rhombohedral Ag3 F7 Ge1 [R3m, rhombohedral]
functional: SevenNet-l3i5 (machine-learned potential)
conventional cell volume (hexagonal axes): 457.0 Å³
number of atoms in the cell: 33
volume per atom: 13.85 Å³

cubic Ge3 Ru8 Sn1 Zr4 [Pm-3m, cubic]
functional: r2SCAN
conventional cell volume: 249.9 Å³
number of formula units Z: 1
volume per atom: 15.62 Å³

rhombohedral Al4 S1 Sb4 Zn1 [R3m, rhombohedral]
functional: PBEsol
conventional cell volume (hexagonal axes, Z = 3): 820.1 Å³

monoclinic Hf2 Pt1 S1 Se3 Te2 [Cm, monoclinic]
functional: BEEF-vdW
conventional cell volume (18 atoms): 496.5 Å³

orthorhombic Al1 Cu6 Ti1 [Pmm2, orthorhombic]
functional: EAM (force field)
remark: doubtful: it relaxed to a cell whose proportions differ from the given one's by over 8%
conventional cell volume: 107.4 Å³
number of atoms in the cell: 8
volume per atom: 13.42 Å³

Hf3ZrW4Ag4 [I4mm]
functional: PBEsol
conventional cell volume (24 atoms): 421.3 Å³

cubic Mg1 Po1 [F-43m, cubic]
functional: r2SCAN
conventional cell volume (Z = 4): 295.0 Å³
volume per atom: 36.87 Å³

hexagonal Ba1 Cs1 Sb1 [P63/mmc, hexagonal]
functional: r2SCAN+rVV10
conventional cell volume: 247.9 Å³
number of atoms in the cell: 6